Computed values

orthorhombic Zn₃CaO₄ (space group Amm2) | r2SCAN meta-GGA | refractive index for light polarized along the a axis: 2.046 | refractive index n_b (E ∥ b): 2.067 | index of refraction for c-polarized light: 2.012
chalcopyrite SnBeAs₂ | r2SCAN meta-GGA | ordinary refractive index: 3.425 | index of refraction for c-polarized light: 3.310
monoclinic gallium metaphosphate (GaP₃O₉) (space group Cc) | r2SCAN meta-GGA | n for E ∥ (θ = 18° from z, φ = 0° from x): 1.609 | refractive index n_b (E ∥ b): 1.617 | n for E ∥ (θ = 72° from z, φ = 180° from x): 1.625
orthorhombic AlY₃O₆ (space group Cmc2₁) | r2SCAN meta-GGA | refractive index for light polarized along the a axis: 1.924 | refractive index n_b (E ∥ b): 1.907 | index of refraction for c-polarized light: 1.928
tetragonal Ca₄GeSe₅ (space group I4) | r2SCAN meta-GGA | ordinary refractive index: 2.537 | index of refraction for c-polarized light: 2.540
Ca2GeP2 (space group Cmc21) | r2SCAN meta-GGA | refractive index for light polarized along the a axis: 3.503 | refractive index n_b (E ∥ b): 3.269 | index of refraction for c-polarized light: 3.237
triclinic GaInZnTe₃S (space group P1) | r2SCAN meta-GGA | n for E ∥ (θ = 46° from z, φ = 136° from x): 2.781 | n for E ∥ (θ = 81° from z, φ = 37° from x): 2.823 | n for E ∥ (θ = 46° from z, φ = −62° from x): 2.898
orthorhombic Ga₃LaSrO₇ (space group Cmm2) | r2SCAN meta-GGA | refractive index for light polarized along the a axis: 1.864 | refractive index n_b (E ∥ b): 1.823 | index of refraction for c-polarized light: 1.858 [observed: Ga3LaSrO7 (melilite, P-421m): refractive index 1.82 (single crystal, at 633 nm, Pr-doped)]